DFT results

| Compound | Symmetry | Functional | Result |
|---|---|---|---|
| tetragonal Al₃YTe₄ | I422, no. 97 | DFT-PBE | unit-cell volume (16 atoms) 429.6 Å³ |
| trigonal V₂HfSiC₄ | P3m1, no. 156 | DFT-PBEsol | unit-cell volume (Z = 1) 94.72 Å³ |
| Sc6Ni2Sn | Immm | DFT (r2SCAN) | unit-cell volume (Z = 4) 738.0 Å³ |
| Mg4InSn5 | P4/mmm | DFT (r2SCAN) | unit-cell volume 243.1 Å³; number of formula units Z 1; volume per atom 24.31 Å³ |